Calculated properties

Calculations on double perovskite OsNiLa2O6 with DFT (r2SCAN) yield a unit cell volume of 247.4 Å³ and a number of formula units Z of 2.
Calculations on AgBr (space group P63/mmc) with DFT (r2SCAN) yield a unit cell volume of 97.08 Å³ and a number of atoms in the cell of 4.